{"compound": "orthorhombic CrTiO4H", "space_group": "Pmc21", "method": "r2SCAN+U", "avg. Bader charge (Cr) [e]": 1.92, "avg. Bader charge (Ti) [e]": 2.37, "avg. Bader charge (O) [e]": -1.23, "avg. Bader charge (H) [e]": 0.63}
{"compound": "tetragonal Ni2CoGe3", "space_group": "P4/mmm", "method": "DFT (PBEsol)", "net magnetic moment μ [μB/atom]": 0.08}
{"compound": "Al0.31Si0.16Te0.53O1.85 glass", "method": "r2SCAN with HSE06's shift", "remark": "a learned potential made the glass", "calculated Tauc optical gap [eV]": 3.894, "refractive index at 633 nm": 1.904}
{"compound": "SeO2", "space_group": "Cc", "method": "r2SCAN+rVV10", "closest Se–O contact distance [Å]": 1.61}
{"compound": "half-Heusler yttrium palladium bismuthide", "method": "DFT (r2SCAN)", "rigidity modulus [GPa]": 42.1, "elastic modulus [GPa]": 109, "ν": 0.29, "density ρ [g/cm3]": 8.98, "K [GPa]": 86.5, "universal anisotropy factor AU": 0.01}
{"compound": "orthorhombic Zn3PtBa4", "space_group": "Pmm2", "method": "DFT (r2SCAN)", "ε′(633 nm)": -6.3, "imaginary dielectric function ε2(633 nm)": 11}
{"compound": "hexagonal Mn3Nb3Ge2Si", "space_group": "P-62m", "method": "DFT (r2SCAN)", "electric field gradient Vzz at Si [×10²¹ V/m²]": -0.94, "EFG asymmetry parameter η at the Si site": 0.11}
{"compound": "cubic SnAuPt6", "space_group": "Fm-3m", "method": "DFT (r2SCAN)", "density ρ [g/cm3]": 19.20, "cohesion energy [eV per atom]": 5.25, "Fermi-level density of states [per eV per atom]": 0.893}